Calculated properties

1. rhombohedral Ti₅Li₂N₆ [R3̄m]: DFT-PBEsol magnetic moment 0.00 μB per formula unit
2. Ni6GeSi [P4/mmm]: r2SCAN+rVV10 (remark: the magnetic order is undecided) magnetic moment 0.23 μB per formula unit
3. Li4CrAsO6 [C2]: r2SCAN+U magnetic moment 0.00 μB per formula unit
4. cubic Mo₂Hf [Fd3̄m]: vdW-DF2 magnetic moment 0.00 μB per formula unit
5. orthorhombic SmBO₃ [Pnma]: DFT-r2SCAN (remark: 4f moments left out) magnetic moment 0.00 μB per formula unit
6. monoclinic MnLi₂O₂F [Cc]: DFT-PBEsol (remark: another spin order may be lower) magnetic moment 4.00 μB per formula unit
7. orthorhombic VCrCuS₄ [Imma]: DFT-r2SCAN magnetic moment 4.05 μB per formula unit
8. monoclinic Sn₂Zn₄SeS₃Cl₈ [P2/c]: r2SCAN+rVV10 magnetic moment 0.00 μB per formula unit
9. tetragonal Pt₈Ge [I4/mmm]: DFT-r2SCAN magnetic moment 0.00 μB per formula unit
10. Co3Au6Ge5 [P-31m]: DFT-r2SCAN magnetic moment 0.00 μB per formula unit
11. Heusler GaTiCo₂: DFT-r2SCAN magnetic moment 0.00 μB per formula unit
12. monoclinic ThPdCsCl₇ [Pm]: r2SCAN+rVV10 magnetic moment 0.00 μB per formula unit
13. tetragonal ZnY₄Se₃ [I4/mmm]: DFT-r2SCAN magnetic moment 0.00 μB per formula unit
14. LuFeGaO4 [Cm]: AM05 (remark: another spin order may be lower) magnetic moment 4.03 μB per formula unit
15. triclinic ScFeSb₂O₆ [P1̄]: r2SCAN+U+rVV10 magnetic moment 0.00 μB per formula unit
16. Y2Zn2TaN5 [P1]: DFT-r2SCAN magnetic moment 0.00 μB per formula unit
17. tetragonal ZnCdTe₂ [P4̄m2]: HSEsol magnetic moment 0.00 μB per formula unit
18. Sc4RuCu3 [P4/mmm]: DFT-r2SCAN magnetic moment 0.00 μB per formula unit
19. B1 NbC: revPBE magnetic moment 0.00 μB per formula unit
20. tetragonal Cu₅Cs₁₀O₈ [I4/m]: DFT-r2SCAN (remark: the magnetic order is undecided) magnetic moment 1.00 μB per formula unit
21. orthorhombic WTiHfC₃ [Imm2]: DFT-r2SCAN magnetic moment 0.00 μB per formula unit
22. tetragonal VMnLi₂O₅ [P4/nmm]: DFT-r2SCAN (remark: another spin order may be lower) magnetic moment 4.00 μB per formula unit
23. tetragonal CdCaGe₂N₄ [I4̄]: r2SCAN+rVV10 magnetic moment 0.00 μB per formula unit
24. U3O8 [P-62m]: DFT-PBEsol (remark: other calculations of this phase find no net moment) magnetic moment 2.00 μB per formula unit